{"compound": "LaTeBr", "space_group": "Pnma, #62", "method": "HSE06 hybrid DFT", "calculated minimum direct band gap [eV]": 3.06}
{"compound": "SnS(100)/SnSe(100) [Pnma] heterointerface", "method": "r²SCAN+rVV10 with HSE06 band edges", "valence band offset ΔE_v (positive if lower in the substrate) [eV]": -0.0423, "conduction band offset ΔE_c (positive if lower in the substrate) [eV]": 0.204}
{"compound": "TaN(11-20) [P-62m]/InGaSb₂(001) [zincblende (100)] interface", "method": "r²SCAN+rVV10", "smallest cross-interface atomic separation [Å]": 1.95}
{"compound": "Tl2Mn(SO4)2·6H2O", "space_group": "P21/c", "method": "r²SCAN+U+rVV10", "average electron effective mass [m_0]": 0.95}
{"compound": "TiFe₄Al₃", "space_group": "P4/mmm, #123", "method": "r2SCAN meta-GGA", "mean Bader charge on titanium atoms [e]": 1.34, "mean Bader charge on iron atoms [e]": -1.56, "mean Bader charge on aluminum atoms [e]": 1.64}
{"compound": "Sr₂Y₂Cu₂O₇", "space_group": "Ima2, #46", "method": "r2SCAN meta-GGA", "splitting between the top valence band and the next same-spin band [eV]": 0.00}
{"compound": "Mg₃InGa", "space_group": "P2₁/m, #11", "method": "r2SCAN meta-GGA", "product of resistivity and electron mean free path along the least favourable axis [×10⁻¹⁶ Ω m²]": 13.1}
{"compound": "chalcopyrite zinc silicon phosphide", "system": "Br_{P}, 1 out of 16", "method": "HSE06 hybrid DFT", "calculated max. energy gap near E_F [eV]": 1.046, "calculated ε(lowest unoccupied) − ε(highest occupied) [eV]": 0.546, "experiment": "ZnSiP2 (chalcopyrite, I-42d): band gap = 2.13 eV (300 K, pseudodirect, undoped)"}
{"compound": "Ca₂Ge₂Bi", "space_group": "Cmmm, #65", "method": "r²SCAN+rVV10", "per-atom electron population of the occupied Bi(6p) states": 3.9, "centre of gravity of the occupied Bi 6p states with respect to the Fermi energy [eV]": -2.53}
{"compound": "K₂HfTeO₆", "space_group": "Fm-3m, #225", "method": "r2SCAN meta-GGA", "mean Bader charge on potassium atoms [e]": 0.83, "mean Bader charge on hafnium atoms [e]": 2.75, "mean Bader charge on tellurium atoms [e]": 3.52, "mean Bader charge on oxygen atoms [e]": -1.32}
{"compound": "potassium hexafluoronickelate(IV) (K₂NiF₆)", "space_group": "Fm-3m, #225", "method": "r²SCAN+U", "second-order elastic constant C11 [GPa]": 41.0, "second-order elastic constant C12 [GPa]": 17.4, "second-order elastic constant C44 [GPa]": 13.9}
{"compound": "LuPdAl", "space_group": "P-62m, #189", "method": "r2SCAN meta-GGA", "per-atom electron population of the occupied Lu(5d) states": 2.1, "centre of gravity of the occupied Lu 5d states with respect to the Fermi energy [eV]": -2.60, "per-atom electron population of the occupied Lu(4f) states": 14, "centre of gravity of the occupied Lu 4f states with respect to the Fermi energy [eV]": -4.95, "per-atom electron population of the occupied Pd(4d) states": 9.3, "centre of gravity of the occupied Pd 4d states with respect to the Fermi energy [eV]": -3.86}